Simulation summary

Mn$_{2}$RuZnC (space group P4/mmm, tetragonal) was studied in PBEsol (remark: not the ground state), where its Poisson's ratio from the Hill-averaged bulk and shear moduli equals 0.302, its v$_{L}$ (polycrystal) equals 6.363 km s⁻¹, its polycrystalline transverse sound velocity equals 3.388 km s⁻¹ and its elastic Debye temperature θ$_{D}$ equals 500.1 K.